Computed values

1. CaPd6Si4 (space group P-6m2): r²SCAN mean Bader charge on calcium atoms 1.40 e, mean Bader charge on palladium atoms -0.56 e, mean Bader charge on silicon atoms 0.50 e
2. orthorhombic ScZnGaGe (space group Pmmm): r²SCAN mean Bader charge on scandium atoms 1.44 e, mean Bader charge on zinc atoms -0.16 e, mean Bader charge on gallium atoms -0.39 e, mean Bader charge on germanium atoms -0.89 e
3. KAgCoCl5 (space group C2/c): r2SCAN+U+rVV10 mean Bader charge on potassium atoms 0.88 e, mean Bader charge on silver atoms 0.86 e, mean Bader charge on cobalt atoms 1.23 e, mean Bader charge on chlorine atoms -0.59 e
4. monoclinic V3PdC (space group C2/m): r²SCAN mean Bader charge on vanadium atoms 0.99 e, mean Bader charge on palladium atoms -1.08 e, mean Bader charge on carbon atoms -1.90 e
5. monoclinic Mg2Pd4Cu3 (space group C2/m): r²SCAN mean Bader charge on magnesium atoms 1.60 e, mean Bader charge on palladium atoms -0.75 e, mean Bader charge on copper atoms -0.06 e
6. rhombohedral Li4MgRh3O8 (space group R-3m): r²SCAN mean Bader charge on lithium atoms 0.91 e, mean Bader charge on magnesium atoms 1.75 e, mean Bader charge on rhodium atoms 1.38 e, mean Bader charge on oxygen atoms -1.19 e
7. orthorhombic NaV2O4 (space group Pmc21): r2SCAN+U mean Bader charge on sodium atoms 0.88 e, mean Bader charge on vanadium atoms 2.07 e, mean Bader charge on oxygen atoms -1.25 e
8. tetragonal Hf3Co2Zn (space group P4/mmm): r²SCAN mean Bader charge on hafnium atoms 1.28 e, mean Bader charge on cobalt atoms -1.37 e, mean Bader charge on zinc atoms -1.09 e
9. tetragonal CsBa2Fe2F11 (space group I4/mmm): r2SCAN+U mean Bader charge on cesium atoms 0.95 e, mean Bader charge on barium atoms 1.75 e, mean Bader charge on iron atoms 2.12 e, mean Bader charge on fluorine atoms -0.79 e
10. hexagonal PtZn5 (space group P-62m): r²SCAN mean Bader charge on platinum atoms -1.13 e, mean Bader charge on zinc atoms 0.23 e
11. orthorhombic Ni2RuRh3 (space group Fddd): r²SCAN mean Bader charge on nickel atoms 0.17 e, mean Bader charge on ruthenium atoms 0.14 e, mean Bader charge on rhodium atoms -0.16 e
12. orthorhombic Sc6RhCu5 (space group Cmmm): r²SCAN mean Bader charge on scandium atoms 1.51 e, mean Bader charge on rhodium atoms -2.02 e, mean Bader charge on copper atoms -1.41 e
13. Sr2RhZn (space group Amm2): r²SCAN mean Bader charge on strontium atoms 1.25 e, mean Bader charge on rhodium atoms -1.71 e, mean Bader charge on zinc atoms -0.78 e
14. orthorhombic CaAgIn2Br5 (space group Cmc21): r2SCAN+rVV10 mean Bader charge on silver atoms 0.45 e, mean Bader charge on calcium atoms 1.56 e, mean Bader charge on indium atoms 0.74 e, mean Bader charge on bromine atoms -0.70 e
15. monoclinic Sc2Ti4Ni3N3 (space group C2/c): r²SCAN mean Bader charge on scandium atoms 1.62 e, mean Bader charge on titanium atoms 1.50 e, mean Bader charge on nickel atoms -1.24 e, mean Bader charge on nitrogen atoms -1.84 e
16. triclinic NiFe2Ti3(PO4)6 (space group P1): r2SCAN+U mean Bader charge on nickel atoms 1.47 e, mean Bader charge on iron atoms 1.59 e, mean Bader charge on titanium atoms 2.49 e, mean Bader charge on phosphorus atoms 3.90 e, mean Bader charge on oxygen atoms -1.48 e
17. tetragonal SrSc4Ni5 (space group P4/mmm): r²SCAN mean Bader charge on strontium atoms 1.14 e, mean Bader charge on scandium atoms 1.47 e, mean Bader charge on nickel atoms -1.41 e
18. monoclinic Hf2Nb3Si4 (space group P21/c): r²SCAN mean Bader charge on hafnium atoms 1.48 e, mean Bader charge on niobium atoms 0.78 e, mean Bader charge on silicon atoms -1.32 e
19. triclinic C24H38N8O8 (space group P-1): r2SCAN+rVV10 mean Bader charge on carbon atoms 0.45 e, mean Bader charge on hydrogen atoms 0.27 e, mean Bader charge on oxygen atoms -1.28 e, mean Bader charge on nitrogen atoms -1.35 e
20. Co3FeS8 (space group R-3): r²SCAN mean Bader charge on cobalt atoms 0.73 e, mean Bader charge on iron atoms 0.82 e, mean Bader charge on sulfur atoms -0.38 e
21. rhombohedral RaRh4O8 (space group R-3m): r²SCAN mean Bader charge on radium atoms 1.73 e, mean Bader charge on rhodium atoms 1.47 e, mean Bader charge on oxygen atoms -0.95 e
22. Ca(SCN)2·4H2O (space group P3221): r2SCAN+rVV10 mean Bader charge on calcium atoms 1.69 e, mean Bader charge on carbon atoms 0.57 e, mean Bader charge on oxygen atoms -1.24 e, mean Bader charge on nitrogen atoms -1.41 e, mean Bader charge on hydrogen atoms 0.60 e, mean Bader charge on sulfur atoms 0.08 e
23. tetragonal YPd4As2 (space group P42/mnm): r²SCAN mean Bader charge on yttrium atoms 1.82 e, mean Bader charge on palladium atoms -0.25 e, mean Bader charge on arsenic atoms -0.40 e
24. GaAlVF6 (space group P312): r2SCAN+U mean Bader charge on gallium atoms 0.95 e, mean Bader charge on aluminum atoms 2.63 e, mean Bader charge on vanadium atoms 1.62 e, mean Bader charge on fluorine atoms -0.87 e